DFT results

GaSiSr2 (C2, no. 5) was studied in SG4, where its volume of the conventional unit cell equals 228.5 Å³ and its number of atoms in the cell equals 8.

Within r2SCAN, FScSe (Cmcm, no. 63) is found to have a unit-cell volume of 219.1 Å³, a number of atoms in the cell of 12 and a volume per atom of 18.26 Å³.